Computed values

crystal; symmetry; system; theory; remark; result
Mg-Ag compound MgAg₇; #225; -; r2SCAN; -; calculated VBM–CBM gap 0.00 eV
amorphous TiO₂; -; Mg-on-Ti substitution (Mg_Ti), mean value for the sites sampled; HSE06; "this method missed its lab check; a learned potential made the glass"; "vertical level position in the gap measured from E_V, charge change -1 to -2 3.17 eV; vertical transition level (-1 → -2), depth below the conduction band minimum 1.08 eV"
C-type scandium(III) oxide; -; complex formed by a Mg-on-Sc substitution and a N-on-O substitution (Mg_Sc–N_O); r2SCAN; -; "transition level ε(3+/2+) measured from the VBM 0.36 eV; transition level ε(2+/+) measured from the VBM 1.40 eV; transition level ε(+/0) measured from the VBM 1.41 eV; transition level ε(0/-) measured from the VBM 1.37 eV; transition level ε(-/2-) measured from the VBM 2.07 eV"
Zr-Pt-Al compound Zr₃PtAl₃; #63; -; r2SCAN; metallic, and in good metals electrons carry most of the heat; "Pugh's ductility index (B/G) 2.00; longitudinal speed of sound 5.57 km/s; S-wave velocity V_S 3.05 km/s; average acoustic velocity 3.40 km/s; characteristic Debye temperature Θ 381 K; minimum lattice contribution to the thermal conductivity 0.92 W/mK"